- Al2Ir (space group P4/mmm): DFT (PBEsol) mean linear thermal expansion coefficient at 300 K 6.183 10⁻⁶/K, mean Grüneisen parameter at 300 K 1.270, heat capacity at constant pressure at 300 K 68.34 J/(mol K), entropy at 298.15 K 89.82 J/(mol K)
- Nb2Sn (space group Pnma), element: Sn: PBEsol, harmonic ratio of the lowest phonon gap's upper edge to its lower (1 if there is no gap) by PBEsol 1, zero-point energy by PBEsol 30.4 meV per atom, vibrational entropy at 298 K by PBEsol 98.4 J/(mol K), mean frequency of Sn's vibrations by PBEsol 151 cm⁻¹, mean force constant of Sn by PBEsol 176 N/m, root-mean-square displacement of Sn along one axis at 0 K by PBEsol 0.0329 Å
- GdPd6Pt2Bi (space group Amm2): PET-OMat, quasi-harmonic to first order, at constant pressure (on a structure that the potential relaxed and DFT didn't) heat capacity at constant pressure at 300 K by a learned potential 250 J/(mol K)
- calcite-type aluminium orthoborate (AlBO3) (space group R-3c): DFT (PBEsol) lowest optical phonon at the zone centre (negative if imaginary) 314.1 cm⁻¹, mean linear thermal expansion coefficient at 300 K 5.427 10⁻⁶/K, mean Grüneisen parameter at 300 K 1.156, heat capacity at constant pressure at 300 K 71.35 J/(mol K), entropy at 298.15 K 46.960 J/(mol K)
- NaBF4 (space group I-42m), temperature: 300: self-consistent phonons (a learned potential corrected by r²SCAN, on DFT's structure as the potential relaxed it when warm) vibrational free energy at 300 K by SCPH in a potential corrected to r2SCAN 42.2 meV per atom, vibrational entropy at 300 K by SCPH in a potential corrected to r2SCAN 133.8 J/(mol K), temperature from which it is stable by SCPH in a potential corrected to r2SCAN 0.0 K [experiment: NaBF4 (orthorhombic, Cmcm): standard entropy = 145.3 J/(mol K) (298 K)]
- CsCaOs4P4 (space group P4/mmm): PET-OMAD, quasi-harmonic to first order, at constant pressure (on a structure that the potential relaxed and DFT didn't) heat capacity at constant pressure at 300 K by a learned potential 225 J/(mol K)
- TaAu2 (space group P6/mmm), element: Au: PBEsol, harmonic ratio of the lowest phonon gap's upper edge to its lower (1 if there is no gap) by PBEsol 1, zero-point energy by PBEsol 22.4 meV per atom, vibrational entropy at 298 K by PBEsol 122.4 J/(mol K), mean frequency of Au's vibrations by PBEsol 123 cm⁻¹, mean force constant of Au by PBEsol 203 N/m, root-mean-square displacement of Au along one axis at 0 K by PBEsol 0.0296 Å
- rock-salt PbSe (space group Fm-3m): PET-OMAD-S (machine-learned potential) mean linear thermal expansion coefficient at 300 K 21.99 10⁻⁶/K, mean Grüneisen parameter at 300 K 2.191, heat capacity at constant pressure at 300 K 51.36 J/(mol K), entropy at 298.15 K 105.34 J/(mol K) [experiment: linear thermal expansion coefficient = 19.4 10⁻⁶/K (cubic, 300 K), Grüneisen parameter = 1.65 (NaCl type), heat capacity = 50.3 J/(mol K) (NaCl type, 300 K), standard entropy = 24.48 cal/(mol K) (clausthalite, 298 K)]
- wurtzite beryllia (BeO) (space group P63mc), under 3 GPa pressure: DFT (PBEsol) entropy at 298.15 K 13.900 J/(mol K) [experiment: BeO (hexagonal, P63mc) at ambient pressure: standard entropy = 14 J/(mol K)]
- Li3Ge (space group Fm-3m): PET-MAD, harmonic, at constant volume, on a structure that the potential relaxed and DFT didn't harmonic heat capacity at 298 K by a learned potential 85.2 J/(mol K)
- RbLaO2 (space group R-3m): DFT (PBEsol) entropy at 298.15 K 126.08 J/(mol K)
- PbCoTe2O6 (space group P21): PET-OMat, harmonic, at constant volume, on a structure that the potential relaxed and DFT didn't harmonic heat capacity at 298 K by a learned potential 207 J/(mol K)
- AcBr3 (actinium tribromide) (space group P63/m): self-consistent phonons (a learned potential corrected by PBEsol, on DFT's structure as the potential relaxed it when warm) temperature from which it is stable by SCPH in a potential corrected to PBEsol 0.0 K, static frequency of the softest mode that doubles the cell at 300 K by SCPH in a potential corrected to PBEsol 22 cm⁻¹, static frequency of the lowest optical mode at Γ at 300 K by SCPH in a potential corrected to PBEsol 55 cm⁻¹, lowest static frequency in the superlattice at 300 K by SCPH in a potential corrected to PBEsol 22 cm⁻¹, vibrational entropy at 300 K by SCPH in a potential corrected to PBEsol 180.8 J/(mol K), vibrational free energy at 300 K by SCPH in a potential corrected to PBEsol -61.8 meV per atom
- Ba2NF (space group R-3m), temperature: 600: self-consistent phonons (a learned potential corrected by PBEsol, on DFT's structure as the potential relaxed it when warm) vibrational entropy at 600 K by SCPH in a potential corrected to PBEsol 217.2 J/(mol K), temperature from which it is stable by SCPH in a potential corrected to PBEsol 0.0 K
- Nd2SbTe3 (space group P-4m2): r²SCAN+rVV10, harmonic, at constant volume harmonic heat capacity at 298 K by r2SCAN 146.4 J/(mol K)
- O3-NaScO2 (space group R-3m): r²SCAN, quasi-harmonic to first order, at constant pressure, with the electrons' part, if any heat capacity at constant pressure at 300 K by r2SCAN 81.6 J/(mol K)